Simulation summary

## HfTiMoZn in P4mm
r²SCAN results
unit cell volume (Z = 1): 67.84 Å³

## orthorhombic GaYBa₂Te₅ in Cmc2₁
revPBE results
unit cell volume (36 atoms): 1368 Å³

## TaNbPd in P4/nmm
HSE12 results
unit cell volume (6 atoms): 101.0 Å³

## monoclinic BiClF₂ in P2₁/m
r²SCAN+rVV10 results
unit cell volume: 136.1 Å³
number of formula units Z: 2

## Sr2Zn3Ge in Pmm2
r²SCAN+D3(BJ) results
unit cell volume: 146.8 Å³
number of formula units Z: 1
volume per atom: 24.46 Å³

## tetragonal ScYP in I4/mmm
LDA results
unit cell volume: 235.1 Å³
number of atoms in the cell: 12

## orthorhombic AlGaCu in Fmmm
PBEsol results
unit cell volume (Z = 8): 352.0 Å³

## hexagonal Tl₂Sr in P6₃/mmc
PET-OMat-S (machine-learned potential) results
unit cell volume (6 atoms): 195.5 Å³

## orthorhombic AlInBP₃ in Imm2
r²SCAN results
unit cell volume: 225.8 Å³
number of formula units Z: 2

## Y4Mg3Ni in P4/mmm
r²SCAN results
unit cell volume: 203.0 Å³
number of formula units Z: 1

## orthorhombic CuMg₂ in Fddd
HSE06+D3 results
unit cell volume: 813.6 Å³
number of atoms in the cell: 48

## hexagonal Y₂RbCsSe₄ in P6̄m2
r²SCAN+rVV10 results
unit cell volume: 248.0 Å³
number of formula units Z: 1

## monoclinic Bi₂PtPdSr₂ in Pc
SOGGA results
unit cell volume (12 atoms): 331.8 Å³

## orthorhombic ordered Sn₀.₇₅Si₀.₂₅O₂ in Pmmm
PBE results
unit cell volume (12 atoms): 137.6 Å³

## elpasolite LaNaCs₂Cl₆
PBEsol+D3(BJ) results
unit cell volume (Z = 4): 1234 Å³

## orthorhombic Ga₂NiNd in Cmmm
BEEF-vdW results
unit cell volume: 312.5 Å³
number of atoms in the cell: 16

## tetragonal SnNb₃ in P4/mmm
r²SCAN results
unit cell volume (Z = 4): 311.8 Å³

## rhombohedral Sb in R-3m
PET-OMAD-S (machine-learned potential) results
unit cell volume (hexagonal axes, 6 atoms): 178.6 Å³

## trigonal AlIn₃Mg₆ in P3̄m1
r²SCAN results
unit cell volume: 225.4 Å³
number of formula units Z: 1

## tetragonal MgPb₃S₄ in P4/mmm
PET-MAD-S 1.6 (machine-learned potential) results
unit cell volume: 199.6 Å³
number of atoms in the cell: 8

## monoclinic SnBaS₃ in C2/m
HSEsol results
unit cell volume: 502.6 Å³
number of atoms in the cell: 20

## SiS2 in Pna21
HSE06 results
unit cell volume (12 atoms): 269.8 Å³
volume per atom: 22.48 Å³

## chiolite Al₃Na₅F₁₄
LAK results
unit cell volume: 492.4 Å³
number of atoms in the cell: 44
volume per atom: 11.19 Å³

## monoclinic PbS₂C₂N₂ in C2/c
r²SCAN+rVV10 results
unit cell volume (Z = 4): 513.2 Å³
volume per atom: 18.33 Å³